Computed values

infinite-layer BaCuO2 was studied in r2SCAN+U, harmonic, where its ratio of upper to lower edge of the lowest phonon band gap (r2SCAN+U, 1 if no gap) equals 1, its r2SCAN+U ZPE equals 43.7 meV per atom and its lattice vibrational entropy at 298 K from r²SCAN+U harmonic phonons equals 107.6 J/(mol K).